Calculated properties

compound, method, incompressibility [GPa]
stannite Cu2MgSnSe4, r2SCAN, 59